Calculated properties

compound  theory  work of separation W_sep [J m-2]  shortest interatomic distance across the interface [Å]  work function of PdGe minus that of TiSi [eV]
film of orthorhombic PdGe (111) on orthorhombic TiSi (001)  r²SCAN+rVV10  2.85  2.35  0.52